* MgCd3Te3Se [R3m, rhombohedral]: SCAN volume of the unit cell (hexagonal axes, 24 atoms) 782.4 Å³
* wurtzite magnesium monoxide [P63mc, hexagonal]: SevenNet-l3i5 (machine-learned potential) volume of the unit cell 48.84 Å³, number of formula units Z 2, volume per atom 12.21 Å³
* BaAg2GaTe4 [I-42m, tetragonal]: r2SCAN+rVV10 volume of the unit cell (16 atoms) 497.0 Å³, volume per atom 31.06 Å³
* Rh3Sn [Pm-3m, cubic]: vdW-DF3-opt1 volume of the unit cell 60.33 Å³, number of atoms in the cell 4
* YSc2Al3N6 [P-3m1, trigonal]: rMS-RPBEl volume of the unit cell (12 atoms) 126.7 Å³, volume per atom 10.56 Å³
* cadmium diarsenide [I4122, tetragonal]: r2SCAN volume of the unit cell 305.3 Å³, number of formula units Z 4
* ordered PtTe0.5Se0.5 [R3m, rhombohedral]: r2SCAN volume of the unit cell (hexagonal axes, 12 atoms) 263.6 Å³
* ZrAuAg [I4mm, tetragonal]: r2SCAN volume of the unit cell (6 atoms) 112.6 Å³
* FeNiTi2O6 [R3, rhombohedral]: BEEF-vdW (remark: doubtful: the cell isn't fully relaxed) volume of the unit cell (hexagonal axes, 30 atoms) 317.0 Å³, volume per atom 10.57 Å³
* B1 magnesium selenide: r2SCAN volume of the unit cell 163.1 Å³, number of formula units Z 4
* Pt [Fm-3m]: RPBE volume of the unit cell 63.53 Å³, number of atoms in the cell 4, volume per atom 15.88 Å³
* Sc4PdCu3 [P4/mmm, tetragonal]: r2SCAN volume of the unit cell 137.5 Å³, number of formula units Z 1
* CdHe2TiF6 [Fm-3m]: r2SCAN+D3(BJ) volume of the unit cell 543.2 Å³, number of formula units Z 4
* Mg3RhPd2 [P-3m1, trigonal]: r2SCAN volume of the unit cell (12 atoms) 182.9 Å³, volume per atom 15.24 Å³
* ScRu2Si2 [P4/nmm, tetragonal]: r2SCAN volume of the unit cell (Z = 2) 157.6 Å³
* Nb2CrCN2 [Pm, monoclinic]: HISS volume of the unit cell (6 atoms) 59.28 Å³, volume per atom 9.879 Å³
* CeNiCu [Pnma, orthorhombic]: PBEsol volume of the unit cell (Z = 4) 197.5 Å³, volume per atom 16.46 Å³
* Ag2HgGeS4 [I-42m, tetragonal]: r2SCAN volume of the unit cell 370.4 Å³, number of formula units Z 2
* Al2SbAs [P-4m2, tetragonal]: PBE+D3(BJ) volume of the unit cell 103.8 Å³, number of formula units Z 1
* C14H18Cl4MoN2 [C2/m, monoclinic]: r2SCAN+rVV10 volume of the unit cell 818.2 Å³, number of formula units Z 2
* Zr3Ti3N [P1, triclinic]: r2SCAN volume of the unit cell (Z = 1) 126.6 Å³, volume per atom 18.08 Å³
* Pt3B [P6322]: vdW-DF-cx volume of the unit cell 108.7 Å³, number of formula units Z 2
* Zn7S5Se2 [R3m, rhombohedral]: Stillinger-Weber (force field) volume of the unit cell (hexagonal axes) 868.0 Å³, number of formula units Z 3
* zirconium(IV) silicate [Cmmm, orthorhombic]: BLYP volume of the unit cell 129.8 Å³, number of atoms in the cell 12